Computed values

At the HSE06 level, O vacancy in amorphous Ta2O5 (remark: this method missed its lab check; a learned potential made the glass) shows a σ[ε_vert(+1→+2) − E_VBM] over sites of 0.45 eV, a σ[ε_vert(0→+1) − E_VBM] over sites of 0.52 eV, a σ[ε_vert(-1→0) − E_VBM] over sites of 0.34 eV and a σ[ε_vert(-2→-1) − E_VBM] over sites of 0.42 eV.